DFT results

compound, symmetry, case, theory, remark, formation energy [eV atom⁻¹]
CaMg3GeN4, I41/a, -, DFT-HSE06, -, -0.76
MgMn2Rh3, P4/mmm, -, DFT-r2SCAN, -, -0.45
Ca4BiTeSBr, I-4m2, -, rVV10, -, -1.67
Ca5CrNi2O8, P4/mmm, -, DFT-HSE06, doubtful: it includes the strain energy of another functional's geometry, -2.34
PdVTe4, Cm, -, r²SCAN+rVV10, -, -0.35
RbEu(NH2)3, C2/c, -, DFT-r2SCAN, -, -0.55
Rh3NiZn4, P4/mmm, -, DFT-r2SCAN, -, -0.40
MgSn2HgSe4, P2/m, -, DFT-HSE06, doubtful: it includes the strain energy of another functional's geometry, -0.54
VWRu2Ni4Si10, C2, -, r²SCAN-L, doubtful: it includes the strain energy of another functional's geometry, -0.23
Sc4CoRu3, I4/mmm, -, DFT-r2SCAN, -, -0.50
Chevrel-phase CeMo6Se8, -, -, DFT-r2SCAN, -, -0.87
Y2TiAl9, P-3m1, -, DFT-PBEsol, -, -0.41
ErMnNi4, F-43m, -, DFT-r2SCAN, -, -0.41
MnPtSe4, C2/m, "two-dimensional crystal, 1 layer", TM, not the ground state; doubtful: it includes the strain energy of another functional's geometry, -0.38
Cu2Ag, C2/m, -, optB86b-vdW, doubtful: it includes the strain energy of another functional's geometry, 0.07
Y3PdGa3Ge2, P-62m, -, DFT-r2SCAN, -, -0.85
Zr4Ti4ZnAg3, I4mm, -, DFT-PBEsol, -, -0.08
Y2Ni4AlSi3, P-4m2, -, DFT-PBEsol, -, -0.88
Zn(NH2)F, I4mm, -, DFT-r2SCAN, -, -1.04
Cd2ZnSe3, Imm2, -, r²SCAN+D3(BJ)-ATM, -, -0.77
SrIn2O4, Pnma, -, r²SCAN+D4, -, -2.29
MgSixGe1−xN2 (x = 0.25), Pna21, random solid solution, DFT-r2SCAN, -, -0.89
ScB2N3, P63/m, -, RPA@r²SCAN, -, -1.04
Ta2Ni, P4/nmm, -, MACE-MPA-0 (machine-learned potential), -, -0.19